LaTi11O20 (P-1)
functional: r2SCAN+U
elastic constant (C44): 75.3 GPa
elastic constant (C55): 92.1 GPa
elastic constant (C66): 84.7 GPa
elastic constant (C14): -10.0 GPa
elastic constant (C15): -6.6 GPa
elastic constant (C16): -12.0 GPa

FeCoSi2 (Cm)
functional: r2SCAN
elastic constant (C11): 485 GPa
elastic constant (C12): 144 GPa
elastic constant (C13): 154 GPa
elastic constant (C22): 380 GPa
elastic constant (C23): 134 GPa
elastic constant (C33): 408 GPa

Sc3Fe2Si4 (C2/m)
functional: r2SCAN
elastic constant (C46): -2.5 GPa

SrTiSi3O9 (P-6c2)
functional: r2SCAN
elastic constant (C11): 192 GPa
elastic constant (C12): 67.2 GPa
elastic constant (C13): 88.8 GPa
elastic constant (C33): 242 GPa
elastic constant (C44): 58.0 GPa